DFT results

[HSE06+D3] TiW2O7 (P-1): unit-cell volume = 220.8 Å³, number of formula units Z = 2
[r²SCAN] LiTiAu2Sn2 (I-42d, No. 122): volume of the unit cell (Z = 4) = 504.0 Å³
[AM05] Ni2B (I4/mcm, No. 140): unit cell volume = 101.3 Å³, number of atoms in the cell = 12
[SevenNet-l3i5 (machine-learned potential)] BaZnGa (P-6m2): cell volume V = 88.78 Å³, number of atoms in the cell = 3
[DFT-LDA] 1T-PtSe2 (P-3m1, No. 164): volume of the unit cell = 57.55 Å³, number of atoms in the cell = 3
[r²SCAN] NiAg2 (I4/mmm, No. 139): volume of the unit cell (Z = 2) = 89.30 Å³
[PET-MAD-S 1.6 (machine-learned potential)] alpha-CaGe2: unit cell volume (Z = 2) = 141.1 Å³, volume per atom = 23.52 Å³
[r2SCAN+U] CuPtSbO6 (C2/c, No. 15): conventional cell volume = 407.2 Å³, number of atoms in the cell = 36, volume per atom = 11.31 Å³